r2SCAN gives Y₃Ir₂Ge₂ (space group No. 57) a mean Bader charge (Y) of 1.65 e, a mean Bader charge (Ir) of -1.74 e and a mean Bader charge (Ge) of -0.73 e.
r2SCAN+rVV10 gives Rb₄U₃SnS₁₂ (space group No. 229) a mean Bader charge (Rb) of 0.85 e, a mean Bader charge (U) of 2.14 e, a mean Bader charge (Sn) of 1.34 e and a mean Bader charge (S) of -0.93 e.
r2SCAN predicts that Ba₃Sr₂Pd (space group No. 71) has a mean Bader charge (Ba) of 0.78 e, a mean Bader charge (Sr) of -0.32 e and a mean Bader charge (Pd) of -1.71 e.
r2SCAN gives NbPd₁₂Zn₃ (space group No. 123) a mean Bader charge (Nb) of 1.56 e, a mean Bader charge (Pd) of -0.27 e and a mean Bader charge (Zn) of 0.56 e.
r2SCAN+rVV10 gives SrSn₄Se₆ (space group No. 1) a mean Bader charge (Sr) of 1.52 e, a mean Bader charge (Sn) of 0.96 e and a mean Bader charge (Se) of -0.89 e.
r2SCAN gives Pt7Cu4 (space group P1) a mean Bader charge (Pt) of -0.22 e and a mean Bader charge (Cu) of 0.39 e.
r2SCAN predicts that Ba₄Pt₂Ga₃ (space group No. 12) has a mean Bader charge (Ba) of 0.92 e, a mean Bader charge (Pt) of -1.40 e and a mean Bader charge (Ga) of -0.30 e.
r2SCAN predicts that La₂Pt (space group No. 12) has a mean Bader charge (La) of 0.95 e and a mean Bader charge (Pt) of -1.90 e.
r2SCAN predicts that La₂NpN₄ (space group No. 55) has a mean Bader charge (La) of 1.88 e, a mean Bader charge (Np) of 2.33 e and a mean Bader charge (N) of -1.52 e.
r2SCAN+U predicts that Li₄V₃(CO₃)₆ (space group No. 2) has a mean Bader charge (Li) of 0.91 e, a mean Bader charge (V) of 1.91 e, a mean Bader charge (C) of 2.38 e and a mean Bader charge (O) of -1.31 e.
r2SCAN gives Ta₃Cu (space group No. 65) a mean Bader charge (Ta) of 0.22 e and a mean Bader charge (Cu) of -0.65 e.
r2SCAN predicts that ScHf₃Pt₂ (space group No. 26) has a mean Bader charge (Sc) of 1.55 e, a mean Bader charge (Hf) of 1.48 e and a mean Bader charge (Pt) of -3.00 e.
r2SCAN+U predicts that TlPb₂NpBr₈ (space group No. 10) has a mean Bader charge (Tl) of 0.71 e, a mean Bader charge (Pb) of 1.24 e, a mean Bader charge (Np) of 2.01 e and a mean Bader charge (Br) of -0.65 e.
r2SCAN predicts that NaCuZrS₃ (space group No. 63) has a mean Bader charge (Na) of 0.89 e, a mean Bader charge (Cu) of 0.43 e, a mean Bader charge (Zr) of 2.16 e and a mean Bader charge (S) of -1.16 e.
r2SCAN+rVV10 gives Tl₃RuBr₆ (space group No. 14) a mean Bader charge (Tl) of 0.69 e, a mean Bader charge (Ru) of 0.94 e and a mean Bader charge (Br) of -0.50 e.
r2SCAN predicts that LiYCl4 (space group I41/a) has a mean Bader charge (Li) of 0.91 e, a mean Bader charge (Y) of 2.22 e and a mean Bader charge (Cl) of -0.78 e.
r2SCAN gives TaCr₂B₆ (space group No. 191) a mean Bader charge (Ta) of 1.59 e, a mean Bader charge (Cr) of 1.12 e and a mean Bader charge (B) of -0.64 e.
r2SCAN predicts that Nb₁₄WSb (space group No. 65) has a mean Bader charge (Nb) of 0.14 e, a mean Bader charge (W) of -0.85 e and a mean Bader charge (Sb) of -1.05 e.
r2SCAN+rVV10 gives BiSn₂Te₃ (space group No. 71) a mean Bader charge (Bi) of 0.54 e, a mean Bader charge (Sn) of 0.64 e and a mean Bader charge (Te) of -0.60 e.
r2SCAN predicts that ZrNb2Ru3 (space group Cmmm) has a mean Bader charge (Zr) of 1.56 e, a mean Bader charge (Nb) of 1.11 e and a mean Bader charge (Ru) of -1.26 e.
r2SCAN predicts that Bi6UO12 (space group R-3) has a mean Bader charge (Bi) of 1.94 e, a mean Bader charge (U) of 3.00 e and a mean Bader charge (O) of -1.22 e.
r2SCAN gives Y₆P₃SeS₂ (space group No. 12) a mean Bader charge (Y) of 1.80 e, a mean Bader charge (P) of -2.04 e, a mean Bader charge (Se) of -1.52 e and a mean Bader charge (S) of -1.59 e.
r2SCAN predicts that BaIn(BO₃)F₂ (space group No. 176) has a mean Bader charge (Ba) of 1.72 e, a mean Bader charge (In) of 2.01 e, a mean Bader charge (B) of 2.42 e, a mean Bader charge (O) of -1.51 e and a mean Bader charge (F) of -0.81 e.
r2SCAN+rVV10 gives C7H3NO6U (space group P212121) a mean Bader charge (U) of 3.09 e, a mean Bader charge (C) of 0.66 e, a mean Bader charge (O) of -1.13 e, a mean Bader charge (N) of -1.33 e and a mean Bader charge (H) of 0.12 e.